Simulation summary

Q: What does r2SCAN give for Rb3La2YO6 (No. 12)?
A: The distance to the next valence band is 0.04 eV.

Task: estimate the r²SCAN+rVV10 result for C7H5FO2 (No. 14).
Answer: distance to the next valence band 0.00 eV

Q: What does r²SCAN+rVV10 give for C4H4O4Br2 (C2/c)?
A: The distance to the next valence band is 0.00 eV.

Q: What does r2SCAN give for TlBa2AcF8 (No. 119)?
A: The distance to the next valence band is 1.73 eV.

Q: What does r2SCAN give for Li10N3Br (P-6m2)?
A: The distance to the next valence band is 0.20 eV.

Task: estimate the r²SCAN+rVV10 result for AgCuRe2O8 (C2/m).
Answer: distance to the next valence band 0.59 eV

Q: What does r²SCAN+rVV10 give for Bi3SbS6 (No. 36)?
A: The distance to the next valence band is 0.33 eV.

Q: What does r²SCAN+rVV10 give for Tl2InCl3 (No. 63)?
A: The distance to the next valence band is 0.00 eV.

Task: estimate the r²SCAN+rVV10 result for SrCa2US6 (R3).
Answer: distance to the next valence band 0.01 eV

Q: What does r2SCAN give for La2Mo3O12 (No. 113)?
A: The distance to the next valence band is 0.00 eV.

Task: estimate the r2SCAN result for ScHSe (No. 187).
Answer: distance to the next valence band 1.27 eV

Task: estimate the r2SCAN result for CsNa2NpO5 (No. 71).
Answer: distance to the next valence band 0.27 eV

Task: estimate the r2SCAN result for LaTaN2S (P4mm).
Answer: distance to the next valence band 1.10 eV

Task: estimate the r2SCAN result for LiZn4P3 (No. 166).
Answer: distance to the next valence band 0.00 eV

Task: estimate the r²SCAN+rVV10 result for BaGa2SiSe6 (No. 1).
Answer: distance to the next valence band 0.12 eV

Q: What does r2SCAN give for Hf2N2S (No. 194)?
A: The distance to the next valence band is 0.76 eV.